Crystal & Space group & Theory & Result & experimental value \\
\hline
BaNi2P4 & Fddd & r²SCAN & energy above the hull (EAH) 25 meV atom⁻¹; cohesive energy 4.29 eV/atom; DOS at E_F 0.37 per eV per atom; Sommerfeld parameter γ from the bare DOS at E_F 6.02 mJ/(mol K²); crystal density 5.17 g/cc & - \\
ScRuP & Pnma & r²SCAN & energy above the hull (EAH) 57 meV atom⁻¹; cohesive energy 5.80 eV/atom; DOS at E_F 0.33 per eV per atom; Sommerfeld parameter γ from the bare DOS at E_F 2.37 mJ/(mol K²); crystal density 6.51 g/cc & - \\
La2Cu3Ga2 & C2/m & r²SCAN & energy above the hull (EAH) 69 meV atom⁻¹; cohesive energy 3.98 eV/atom; DOS at E_F 0.73 per eV per atom; Sommerfeld parameter γ from the bare DOS at E_F 12.11 mJ/(mol K²); crystal density 6.87 g/cc & - \\
Sc5Ge4 & C2/m & r²SCAN & energy above the hull (EAH) 89 meV atom⁻¹; cohesive energy 4.80 eV/atom; DOS at E_F 0.39 per eV per atom; Sommerfeld parameter γ from the bare DOS at E_F 8.37 mJ/(mol K²); crystal density 4.83 g/cc & - \\
ThCuSb & P-6m2 & r²SCAN & energy above the hull (EAH) 38 meV atom⁻¹; cohesive energy 4.82 eV/atom; DOS at E_F 0.18 per eV per atom; Sommerfeld parameter γ from the bare DOS at E_F 1.26 mJ/(mol K²); crystal density 9.88 g/cc; SOC-corrected formation energy -0.696 eV/atom & - \\
SrPt6Au6 & Immm & r²SCAN & energy above the hull (EAH) 40 meV atom⁻¹; cohesive energy 4.58 eV/atom; DOS at E_F 0.50 per eV per atom; Sommerfeld parameter γ from the bare DOS at E_F 15.5 mJ/(mol K²); crystal density 17.18 g/cc; SOC-corrected formation energy -0.228 eV/atom & - \\
DyMgPd & P-62m & r²SCAN & energy above the hull (EAH) 0.0 meV atom⁻¹; DOS at E_F 0.80 per eV per atom; Sommerfeld parameter γ from the bare DOS at E_F 5.64 mJ/(mol K²); crystal density 7.59 g/cc & - \\
BaPt5Ga2 & Immm & r²SCAN & energy above the hull (EAH) 53 meV atom⁻¹; cohesive energy 5.22 eV/atom; DOS at E_F 0.30 per eV per atom; Sommerfeld parameter γ from the bare DOS at E_F 5.60 mJ/(mol K²); crystal density 14.14 g/cc; SOC-corrected formation energy -0.667 eV/atom & - \\
Tl2Ba2CuO6 & Cmce & r²SCAN & energy above the hull (EAH) 0.0 meV atom⁻¹; cohesive energy 4.25 eV/atom; DOS at E_F 0.08 per eV per atom; Sommerfeld parameter γ from the bare DOS at E_F 2.1 mJ/(mol K²); crystal density 7.92 g/cc; SOC-corrected formation energy -1.586 eV/atom & Tl2Ba2CuO6 (I4/mmm): density 8.06 g/cm³ \\
Li4ZrNbTe2O12 & P1 & r²SCAN & energy above the hull (EAH) 61 meV atom⁻¹; cohesive energy 5.02 eV/atom; DOS at E_F 0.12 per eV per atom; Sommerfeld parameter γ from the bare DOS at E_F 5.6 mJ/(mol K²); crystal density 5.11 g/cc; SOC-corrected formation energy -2.156 eV/atom & - \\
ZrTi2Pd4As4 & Pm & r²SCAN & energy above the hull (EAH) 14 meV atom⁻¹; cohesive energy 4.70 eV/atom; DOS at E_F 0.17 per eV per atom; Sommerfeld parameter γ from the bare DOS at E_F 4.5 mJ/(mol K²); crystal density 7.96 g/cc & - \\
Sc3Ru2Cd & P4/mmm & r²SCAN & energy above the hull (EAH) 0.0 meV atom⁻¹; cohesive energy 4.86 eV/atom; DOS at E_F 0.59 per eV per atom; Sommerfeld parameter γ from the bare DOS at E_F 8.34 mJ/(mol K²); crystal density 6.84 g/cc & - \\
Mg2Zn15Al2 & R-3m & r²SCAN & energy above the hull (EAH) 42 meV atom⁻¹; cohesive energy 1.74 eV/atom; DOS at E_F 0.26 per eV per atom; Sommerfeld parameter γ from the bare DOS at E_F 11.6 mJ/(mol K²); crystal density 6.12 g/cc & - \\
HfTaMo4 & Cmmm & r²SCAN & energy above the hull (EAH) 33 meV atom⁻¹; cohesive energy 6.28 eV/atom; DOS at E_F 0.48 per eV per atom; Sommerfeld parameter γ from the bare DOS at E_F 6.78 mJ/(mol K²); crystal density 12.29 g/cc; SOC-corrected formation energy -0.145 eV/atom & - \\
Nb4SiSb2 & I4/mcm & r²SCAN & energy above the hull (EAH) 0.0 meV atom⁻¹; cohesive energy 5.60 eV/atom; DOS at E_F 0.60 per eV per atom; Sommerfeld parameter γ from the bare DOS at E_F 9.87 mJ/(mol K²); crystal density 7.95 g/cc; SOC-corrected formation energy -0.529 eV/atom & - \\
Y5FeAg2 & Pbam & r²SCAN & energy above the hull (EAH) 101 meV atom⁻¹; cohesive energy 3.94 eV/atom; DOS at E_F 0.83 per eV per atom; Sommerfeld parameter γ from the bare DOS at E_F 15.68 mJ/(mol K²); crystal density 5.83 g/cc & - \\
NaFe3(CO3)4 & R32 & r2SCAN+U & energy above the hull (EAH) 29 meV atom⁻¹; DOS at E_F 0.43 per eV per atom; Sommerfeld parameter γ from the bare DOS at E_F 20.2 mJ/(mol K²); crystal density 3.47 g/cc & - \\
AgPdTeO6 & P-31c & r²SCAN & energy above the hull (EAH) 4 meV atom⁻¹; cohesive energy 3.56 eV/atom; DOS at E_F 0.32 per eV per atom; Sommerfeld parameter γ from the bare DOS at E_F 6.66 mJ/(mol K²); crystal density 6.60 g/cc; SOC-corrected formation energy -0.633 eV/atom & - \\
Sr3Zn2Ga2 & C2/m & r²SCAN & energy above the hull (EAH) 40 meV atom⁻¹; cohesive energy 2.35 eV/atom; DOS at E_F 0.65 per eV per atom; Sommerfeld parameter γ from the bare DOS at E_F 10.71 mJ/(mol K²); crystal density 4.36 g/cc & - \\
Y2NiPdAl4 & Amm2 & r²SCAN & energy above the hull (EAH) 9 meV atom⁻¹; cohesive energy 4.67 eV/atom; DOS at E_F 0.38 per eV per atom; Sommerfeld parameter γ from the bare DOS at E_F 7.20 mJ/(mol K²); crystal density 5.07 g/cc & - \\
ScZr2Co2 & P4/mbm & r²SCAN & energy above the hull (EAH) 128 meV atom⁻¹; cohesive energy 5.12 eV/atom; DOS at E_F 0.92 per eV per atom; Sommerfeld parameter γ from the bare DOS at E_F 10.90 mJ/(mol K²); crystal density 6.46 g/cc & - \\
MgZrCo2 & P4/mmm & r²SCAN & energy above the hull (EAH) 74 meV atom⁻¹; cohesive energy 4.33 eV/atom; DOS at E_F 0.29 per eV per atom; Sommerfeld parameter γ from the bare DOS at E_F 2.76 mJ/(mol K²); crystal density 6.25 g/cc & - \\
LaIrPt & P-6m2 & r²SCAN & energy above the hull (EAH) 79 meV atom⁻¹; cohesive energy 6.47 eV/atom; DOS at E_F 0.25 per eV per atom; Sommerfeld parameter γ from the bare DOS at E_F 1.74 mJ/(mol K²); crystal density 12.91 g/cc; SOC-corrected formation energy -0.874 eV/atom & - \\
W17O47 & P2/m & r²SCAN & energy above the hull (EAH) 0.0 meV atom⁻¹; cohesive energy 6.51 eV/atom; DOS at E_F 0.17 per eV per atom; Sommerfeld parameter γ from the bare DOS at E_F 25.6 mJ/(mol K²); crystal density 7.49 g/cc; SOC-corrected formation energy -2.293 eV/atom & - \\
NbAl5 & P6322 & r²SCAN & energy above the hull (EAH) 90 meV atom⁻¹; cohesive energy 4.30 eV/atom; DOS at E_F 0.69 per eV per atom; Sommerfeld parameter γ from the bare DOS at E_F 9.72 mJ/(mol K²); crystal density 3.93 g/cc & - \\
CaCu8Sn3 & P3m1 & r²SCAN & energy above the hull (EAH) 126 meV atom⁻¹; cohesive energy 3.60 eV/atom; DOS at E_F 0.28 per eV per atom; Sommerfeld parameter γ from the bare DOS at E_F 8.0 mJ/(mol K²); crystal density 8.09 g/cc; SOC-corrected formation energy -0.013 eV/atom & - \\
Zr2Ag & Cmcm & r²SCAN & energy above the hull (EAH) 78 meV atom⁻¹; cohesive energy 4.77 eV/atom; DOS at E_F 1.05 per eV per atom; Sommerfeld parameter γ from the bare DOS at E_F 7.41 mJ/(mol K²); crystal density 7.65 g/cc & - \\
ZrNi9Sb2 & P4/mmm & r²SCAN & energy above the hull (EAH) 54 meV atom⁻¹; cohesive energy 4.59 eV/atom; DOS at E_F 0.62 per eV per atom; Sommerfeld parameter γ from the bare DOS at E_F 17.4 mJ/(mol K²); crystal density 9.44 g/cc; SOC-corrected formation energy -0.196 eV/atom & - \\
CuAu14Al & Amm2 & r²SCAN & energy above the hull (EAH) 28 meV atom⁻¹; cohesive energy 3.51 eV/atom; DOS at E_F 0.29 per eV per atom; Sommerfeld parameter γ from the bare DOS at E_F 11.0 mJ/(mol K²); crystal density 17.32 g/cc; SOC-corrected formation energy -0.053 eV/atom & - \\
ScAgZn2 & Fm-3m & r²SCAN & energy above the hull (EAH) 39 meV atom⁻¹; cohesive energy 2.74 eV/atom; DOS at E_F 0.35 per eV per atom; Sommerfeld parameter γ from the bare DOS at E_F 3.36 mJ/(mol K²); crystal density 7.19 g/cc & - \\
Sc2CuZn5 & Cmcm & r²SCAN & energy above the hull (EAH) 94 meV atom⁻¹; cohesive energy 2.67 eV/atom; DOS at E_F 0.55 per eV per atom; Sommerfeld parameter γ from the bare DOS at E_F 10.32 mJ/(mol K²); crystal density 6.06 g/cc & - \\
ScNbSnC & P63mc & r²SCAN & energy above the hull (EAH) 17 meV atom⁻¹; cohesive energy 6.01 eV/atom; DOS at E_F 0.41 per eV per atom; Sommerfeld parameter γ from the bare DOS at E_F 3.88 mJ/(mol K²); crystal density 6.70 g/cc; SOC-corrected formation energy -0.680 eV/atom & - \\